Computed values

intermetallic LaAu<sub>2</sub>In (Cmcm, #63)
functional: GGA-PBE
D<sub>calc</sub>: 11.11 g/cm^3
decomposition energy (negative if stable): 47 meV atom⁻¹
cohesive energy: 3.82 eV/atom
electronic DOS g(E<sub>F</sub>): 0.65 per eV per atom

CdSrAsH (P3m1, #156)
functional: HSE
atomic volume: 22 Å3/atom

titanium bismuth ruthenium oxide (TiBiRu<sub>2</sub>O<sub>6</sub>) (R3, #146)
functional: r²SCAN
density of states within about 0.4 eV of the Fermi energy: 0.468 states/eV per atom

intermetallic AgCuSn<sub>2</sub> (P-3m1, #164)
functional: MACE-MPA-0 (machine-learned potential)
lowest zone-center optical phonon frequency (negative if imaginary): 77.71 cm⁻¹

zirconium niobium selenide (Zr<sub>2</sub>Nb<sub>3</sub>Se) (P4/nmm, #129)
functional: anisotropic Eliashberg theory in PBEsol
T<sub>c</sub> (aniso. Eliashberg): 10.0 K

ZnFeGe2O6 (C2/c)
functional: a test of r2SCAN+U's magnetic order (no splitting calculated)
HSE06-calculated average altermagnetic (AM) splitting of opposite-spin bands: 0.000 eV

1T-hafnium(IV) selenide
functional: PBE+D3(BJ)
lowest zone-center optical phonon frequency (negative if imaginary): 94.56 cm⁻¹

La2CBr (P-3m1)
functional: r²SCAN
D<sub>calc</sub>: 6.13 g/cm^3
decomposition energy (negative if stable): 23 meV atom⁻¹
cohesive energy: 5.28 eV/atom
electronic DOS g(E<sub>F</sub>): 0.31 per eV per atom